Calculated properties

formula, symmetry, functional, resistivity rise at 300 K [% per K], resistivity at 77 K [μΩ cm], resistivity of 8nm wire along best of three axes at 300 K [μΩ cm], current weighted mean free path at 300 K [nm], Drude lifetime at 300 K [fs], electronic thermal conductivity by Wiedemann Franz at 300 K [W/(m K)]
Hf₂TlC MAX phase, -, PBEsol + spin-orbit coupling, 0.38, 2.0, 19, 18, 26, 59
Ca5Pd2, C2/c, r2SCAN meta-GGA, 0.35, 5.4, 49, 11, 24, 27
LaPtSi₂, Cmcm, r2SCAN meta-GGA, 0.38, 2.6, 31, 9.4, 12, 38
La₂Au₆Si₃, P-62m, PBEsol + spin-orbit coupling, 0.36, 12, 50, 3.8, 8.4, 12
Au₃TiTe₄, P-43m, PBEsol + spin-orbit coupling, 0.35, 24, 140, 3.0, 7.6, 6.6
Zr5SiSb3, P63/mcm, r2SCAN meta-GGA, 0.37, 8.4, 62, 5.6, 13, 13
Ca2IrPdZn, Imm2, r2SCAN meta-GGA, 0.35, 2.7, 27, 14, 19, 53
As₃Se₂, R-3m, r2SCAN meta-GGA, 0.35, 14, 81, 4.3, 7.5, 11
TaW, Cmmm, PBEsol + spin-orbit coupling, 0.36, 1.0, 14, 11, 12, 110